formula	space group	functional	C46 [GPa]
C13H8Cl2O	C2/c	r²SCAN+rVV10	1.4